DFT results

DFT-HSE06 gives VWCN [P3m1, No. 156] (remark: doubtful: it includes the strain energy of another functional's geometry) a formation energy of -0.63 eV per atom.
r2SCAN+D4 predicts that Ge2SiAs [R-3m, No. 166] has a magnetic moment of 0.00 μB per atom.
r2SCAN+U predicts that K3ZnW2O9 [P21/c] has a bulk modulus of 28 GPa.
DFT-r2SCAN gives the (10-1) surface plane of LaTiF7 [P2_1/c, No. 14] (La-terminated, with 2 F beneath) a filled surface states above valence top of 0.32 eV and a tensile surface stress averaged over directions of 0.5 N/m.
DFT-r2SCAN gives TiV5Cr6 [Immm, No. 71] a magnetisation of 0.40 T and a spin polarisation at Fermi level of -73 %.
DFT-r2SCAN predicts that NdRh2Si2 [I4/mmm, No. 139] has a plasma frequency of 4.27 eV, a rms Fermi velocity of 4.83 ×10⁵ m/s, a resistivity times mean free path of 15.1 ×10⁻¹⁶ Ω m², a lowest plasma frequency of 3.71 eV, a highest plasma frequency of 5.21 eV and a resistivity times mean free path along best axis of 11.2 ×10⁻¹⁶ Ω m².
DFT-r2SCAN gives Ti4C2O [C2/m, No. 12] a plasma frequency of 3.03 eV, a rms Fermi velocity of 3.03 ×10⁵ m/s, a resistivity times mean free path of 18.1 ×10⁻¹⁶ Ω m², a lowest plasma frequency of 2.35 eV, a highest plasma frequency of 3.46 eV and a resistivity times mean free path along best axis of 13.5 ×10⁻¹⁶ Ω m².
r2SCAN+D3(BJ) gives Lu8Si5C [I-4, No. 82] (constrained to the Sc8Si5C lattice) a density of states within about 0.4 eV of the Fermi level of 0.306 states/eV per atom.